tungsten semicarbide in Pbcn by SevenNet-0 (machine-learned potential) -> cell volume V (Z = 4) 151.9 Å³
Sn₂CaBaO₆ in P4/mmm by r2SCAN meta-GGA -> cell volume V (10 atoms) 135.1 Å³
Al₃Si in Pm3̄m by r2SCAN meta-GGA -> cell volume 61.28 Å³, number of formula units Z 1, volume per atom 15.32 Å³
AlW₃ in Immm by DFT (PBE) -> unit-cell volume 126.5 Å³, number of formula units Z 2, volume per atom 15.81 Å³
La₃SbBiAs in C2/c by r²SCAN+SOC -> unit cell volume (Z = 4) 812.7 Å³, volume per atom 33.86 Å³
Cu₂AgSbO₄ in Immm by r²SCAN+rVV10 -> unit cell volume 217.3 Å³, number of atoms in the cell 16, volume per atom 13.58 Å³
lithium lanthanum orthosilicate in Pbcn by HSE06 hybrid DFT -> cell volume (Z = 4) 325.9 Å³
CuW₆Ta in P4/mmm by SevenNet-0 (machine-learned potential) -> unit cell volume 127.4 Å³, number of formula units Z 1